[QSGW] BaPdTe in F-43m: theoretical smallest direct gap = 1.614 eV
[DFT-LDA] MgIn2Se3S in P1: electron effective mass = 0.14 m_e
[r2SCAN meta-GGA] LaO₀.₉₁N₀.₃₉/GaSb interface (remark: a learned potential made the glass; this method failed its lab check): insulator density = 5.761 g/cm³, insulator's optical permittivity = 4.998
[r2SCAN meta-GGA] BiTiSbO₆ in P312, trigonal: largest shear thickness coupling k2 = 0.7 %, largest clamped film e31f = 1.04 C/m², largest harvesting figure = 3.1 GPa
[r2SCAN meta-GGA] Ir₅Al₆ in Immm, orthorhombic: reflectance (450 nm) = 44 %, reflectance (550 nm) = 53 %, reflectance (633 nm) = 50 %, reflectance (650 nm) = 49 %
[r2SCAN+rVV10] Nb₂₁S₈(110)/SrMg(100) interface: work of separation = 2.32 J/m², shortest distance across = 2.66 Å
[r2SCAN meta-GGA] T-GdTaO₄ (remark: elastically unstable): elastic constant (C11) = 241 GPa, elastic constant (C12) = 138 GPa, elastic constant (C13) = 71.4 GPa, elastic constant (C33) = 205 GPa, elastic constant (C44) = 32.8 GPa, elastic constant (C66) = -9.5 GPa
[r2SCAN meta-GGA] TiPd₃Pt₄ in I4/mmm, tetragonal: interband ε2 (0.5 eV) = 87, interband ε2 (0.75 eV) = 75, interband ε2 (1 eV) = 68, interband ε2 (1.25 eV) = 66, interband ε2 (1.5 eV) = 55, interband ε2 (2 eV) = 30
[r2SCAN meta-GGA] Cu₂CoI₄ in Fmm2, orthorhombic (remark: doubtful): electron effective mass = 1.86 m_e
[HSE06 hybrid DFT] Cs2CaI4 in I4/mmm: theoretical smallest direct gap = 4.915 eV
[PET-OMAD-S (machine-learned potential)] HfRuRhIn in P4̄3m, cubic, under biaxial strain of +1.5% in the (111) plane: volume = 16.6 Å³/atom
[r2SCAN meta-GGA] Cs2RbF3 in I4/mmm: vibrational free energy (50 K) = 19 meV/atom, vibrational free energy (100 K) = 12 meV/atom, vibrational free energy (200 K) = -18 meV/atom, vibrational free energy (298 K) = -58 meV/atom, vibrational free energy (600 K) = -228 meV/atom, vibrational free energy (1000 K) = -512 meV/atom
[r2SCAN+rVV10] Hg4Se3S in Pmn21: formation energy = -0.22 eV/atom
[r2SCAN meta-GGA] CuAlTeSe in I212121, at 600 K: cubic forces at classical thermal displacements percent of harmonic = 29, four phonon percent of heat carrying phonons scattering = 22, tunnelling percent of conductivity = 6
[r2SCAN meta-GGA] Ni₆GaB₂ in Immm, orthorhombic: unscreened plasma energy of free electrons = 2.68 eV, least unscreened plasma energy over polarisations = 2.31 eV, lowest plasmon = 21.31 eV, plasmonic quality −ε1/ε2 at 633 nm = 0.30, sunlight absorbed by an opaque piece = 36 %, daylight through a 10 nm film = 23 %
[r2SCAN meta-GGA] YScN₂ in Pna2₁, orthorhombic: density = 4.40 g/cm³, energy above competing phases = 155 meV/atom, cohesive energy = 6.35 eV/atom
[HSE06 hybrid DFT] AgYTe₂ in I4̄2d, tetragonal: formation energy = -0.95 eV/atom
[r2SCAN+rVV10] CaSn₃S₄ in Pm, monoclinic: mean Bader basin volume (Ca) = 14.0 Å³, mean Bader basin volume (Sn) = 22.2 Å³, mean Bader basin volume (S) = 27.9 Å³
[r2SCAN+U] Sr₂YFeO₅ in Cmc2₁, orthorhombic: volume = 14.4 Å³/atom
[r2SCAN meta-GGA] SrCu2S2 in Pnma, (001) surface, ending in SrS over Cu: empty surface states below conduction bottom = 0.18 eV, tensile surface stress averaged over directions = -0.6 N/m
[PET-MAD-S 1.6 (machine-learned potential)] ScAuSn in P6₃/mmc, hexagonal (remark: without LO-TO splitting): highest zone-center phonon = 210 cm-1
[r2SCAN+rVV10] AlNbO₄(001)/MoO₃(100) interface: work of separation = 0.293 J/m², shortest distance across = 2.38 Å, interface dipole = 0.321 eV
[r2SCAN meta-GGA] Rh₄Pt₄Sb in I4/mmm, tetragonal: interband ε2 (3 eV) = 14, interband ε2 (5 eV) = 6.2
[r2SCAN+rVV10] AsP₅ in Cm, monoclinic, small electron polaron (remark: no self-trapped carrier was found): trapping energy = 0.00 eV
[r2SCAN meta-GGA] NbCdGa2 in P4/mmm, on the lattice of HfCdGa2: lowest optical phonon at the zone centre (negative if imaginary) = 101.1 cm⁻¹
[r2SCAN with HSE06 band edges] α-Li₂O, N-on-O substitution: emission width at 300 K (electron capture at charge 0) = 0.71 eV
[mBJ] Cd₃HgZnS₅ in R3m, rhombohedral: theoretical band gap = 1.83 eV
[HSE06+BSE] KC in P6̄2m, hexagonal: binding energy of the lowest direct exciton = 1.618 eV, refractive index at 589 nm with excitons = 1.792
[r2SCAN meta-GGA] Mg5Ir in C2/m: reflectance (450 nm) = 63 %, reflectance (550 nm) = 62 %, reflectance (633 nm) = 65 %, reflectance (650 nm) = 65 %
[r2SCAN+rVV10] Ba₃B₂S₆ in C2/m, monoclinic: electron mass (normal to the ab plane) = 0.75 m_e, electron mass (along a) = 0.97 m_e, electron mass (along b) = 1.2 m_e
[r2SCAN meta-GGA] Y₈As₄P₃S in R3̄m, rhombohedral: mean Bader charge (Y) = 1.84 e, mean Bader charge (As) = -1.85 e, mean Bader charge (P) = -1.92 e, mean Bader charge (S) = -1.53 e
[r2SCAN+rVV10] Rb₃TlI₄ in I4/mmm, tetragonal: electrons per atom (filled shells, Rb 4p) = 6.0, band centre from the valence band top (filled shells, Rb 4p) = -9.95 eV, electrons per atom (filled shells, Tl 6s) = 2.0, band centre from the valence band top (filled shells, Tl 6s) = -3.95 eV, electrons per atom (filled shells, Tl 6p) = 0.9, electrons per atom (filled shells, I 5p) = 5.6